Calculated properties

TeOF₂ [#4], conduction-band electrons; HSE06 + SOC; thermopower at 600 K for a doping level of 1e+18 cm⁻³ -686 μV K⁻¹; thermopower at 600 K for a doping level of 1e+19 cm⁻³ -488 μV K⁻¹; thermopower at 600 K for a doping level of 1e+20 cm⁻³ -292 μV K⁻¹; thermopower at 600 K for a doping level of 1e+21 cm⁻³ -118 μV K⁻¹
AcCrGe3 [P63/mmc], (10-10) surface; r2SCAN; surface energy γ 0.77 J/m²
InGaSTe [#46], at p = 3 GPa; r2SCAN; cell parameter a 6.702 Å; lattice constant b 7.616 Å; lattice constant c 7.887 Å; calculated density 5.678 g/cc; nearest-neighbor distance averaged over all atoms 2.729 Å; minimum distance from Ga to its nearest neighbors 3.149 Å
SiSeS [#12]; r2SCAN+rVV10; electron density-of-states effective mass 1.5 m_e; N_C (300 K) 4.6e+19 cm^-3; splitting between the lowest and second-lowest conduction bands 1.15 eV; effective mass of a hole (m*_h) 1.6 m_e; density-of-states mass m_d* for holes 2.7 m_e; hole effective density of states (Nv) at 300 K 1.1e+20 cm^-3